crystal	space group	theory	conventional cell volume (Z = 1) [Å³]
CuZnO2	P3m1, #156	MACE-MPA-0 (machine-learned potential)	48.29